Crystal; Symmetry; Theory; Formation energy per atom [eV atom⁻¹]
CrPu2VO6; P21/c, monoclinic; r²SCAN; -3.06
IO3; P-1; r²SCAN+rVV10; -0.15
Zr2TaC3; I4/mmm; PET-OMAD-S (machine-learned potential); -0.89
NiCoMnF6; P-31c, trigonal; r²SCAN+U; -2.50
AuPbBi; I4mm; r²SCAN; 0.03
LaLuSe3; Cmcm, orthorhombic; r²SCAN; -2.24
Cu4BS3; R-3, rhombohedral; HSE; -0.17
TlBa2O3Br; P4/nmm, tetragonal; r²SCAN; -2.12